Simulation summary

According to r²SCAN, KBrF2 (space group No. 166) has an electron mass m* in the basal (ab) plane of 1.8 m_e and an electron effective mass along c of 0.69 m_e. At the r²SCAN level, Ti2Ta2C3 (space group No. 12) (remark: metallic, and in good metals electrons carry most of the heat) shows a Pugh ratio (K/G) of 1.65, a speed of longitudinal sound waves of 6.57 km s⁻¹, a shear-wave speed cs of 3.81 km s⁻¹, an average sound velocity of 4.23 km s⁻¹, a Debye characteristic temperature of 551 K and a κph,min of 1.5 W/(m K). At the r²SCAN level, MgRh3O6 (space group P2/m) (remark: metallic, and in good metals electrons carry most of the heat) shows a Pugh ratio (K/G) of 2.82, a speed of longitudinal sound waves of 6.89 km s⁻¹, a shear-wave speed cs of 3.38 km s⁻¹, an average sound velocity of 3.80 km s⁻¹, a Debye characteristic temperature of 510 K and a κph,min of 1.5 W/(m K). At the r2SCAN+U level, BiMn7O12 (space group Cm) shows a Mn spin moment magnitude (with SOC) of 3.44 Bohr magnetons and a net spin moment μS from a spin-orbit calculation of 27.98 μB per formula unit. At the r²SCAN level, Fe2Zn3 (space group No. 139) shows a real part of the relative permittivity at 633 nm of -6.7 and an optical dielectric constant (imaginary part, 633 nm) of 16. According to r²SCAN, Ba6Rh2Ag (space group No. 162) has a principal EFG component Vzz at the Ag site of -0.31 ×10²¹ V/m² and a ηQ(Ag) of 0.00. According to r2SCAN+rVV10 and r2SCAN, Hg2Cd3SeS4 (space group No. 119) has an average ion-clamped dielectric constant of 7.54. At the r2SCAN+rVV10 with HSE06 band edges level, Ni(100) [Fm-3m]/Sr2TiO4(001) [I4/mmm] (remark: this method failed a lab check: a barrier's change between two metals on one substrate) shows an n-type Schottky barrier of 0.470 eV and a p-type Schottky barrier of 3.06 eV. At the r2SCAN+D3(BJ) level, NaLiIn2Te4 (space group I-4) shows a lowest optical phonon frequency at Γ (imaginary shown as negative) of 35.87 cm⁻¹, a mean electronic dielectric constant ε∞ of 6.006 and a mean long-wavelength refractive index of 2.451. According to r2SCAN+rVV10 shifted to the HSE06 gap, K3Pu3TeS8 (space group R-3m) has a calculated absorption onset relative to the band gap of 0.11 eV, an absorption coefficient at 589 nm from direct transitions of 0.00 per μm and an ideal solar cell efficiency for a 0.5 μm thick absorber with direct absorption only of 17.9 %. At the r2SCAN+rVV10 level, a (103) slab of CuNbF6 (space group No. 132) (remark: perhaps lowered by a distortion) shows a specific surface energy of 0.30 J/m2. At the MACE-MPA-0 (machine-learned potential) level, CdSiGeO5 (space group No. 15) shows a volume per atom of 11.0 Å³ per atom.